Calculated properties

Task: estimate the r2SCAN result for orthorhombic CuOY3 [Cmcm].
Answer: unit cell volume (20 atoms) 407.6 Å³

Task: estimate the r2SCAN+U result for hexagonal thulium manganite [P63cm].
Answer: unit cell volume 359.7 Å³ and number of formula units Z 6

Task: estimate the LDA result for orthorhombic As3Ga6PSb2 [Pmm2].
Answer: unit cell volume (12 atoms) 281.4 Å³ and volume per atom 23.45 Å³

Task: estimate the BEEF-vdW result for monoclinic InNaSTe [Cc].
Answer: cell volume V 531.9 Å³ and number of atoms in the cell 16

Task: estimate the HSEsol result for rhombohedral cesium dichloroiodate [R-3m].
Answer: unit cell volume (hexagonal axes) 413.6 Å³ and number of atoms in the cell 12

Q: What does PBEsol give for SrCaSn3O8 [Cm]?
A: The unit cell volume (Z = 2) is 373.0 Å³.

Task: estimate the PET-OMAD-S (machine-learned potential) result for PbHf2W2S6 [P4/mmm].
Answer: unit cell volume 209.8 Å³, number of atoms in the cell 11 and volume per atom 19.07 Å³

Task: estimate the PBEsol result for rhombohedral NiPtTe2 [R3m].
Answer: unit-cell volume (hexagonal axes, 12 atoms) 250.4 Å³

Q: What does PBEsol give for hexagonal CuIO3 [P63]?
A: The unit cell volume is 140.4 Å³ and the number of formula units Z is 2.

Task: estimate the rVV10 result for monoclinic B7N4P3 [Cm].
Answer: unit cell volume 337.9 Å³ and number of formula units Z 2

Q: What does MACE-MPA-0 (machine-learned potential) give for orthorhombic B4MnV2 [Immm]?
A: The conventional cell volume (14 atoms) is 117.9 Å³.

Q: What does PBEsol give for hexagonal Ge2Ni6Si [P-6]?
A: The unit cell volume (9 atoms) is 101.4 Å³.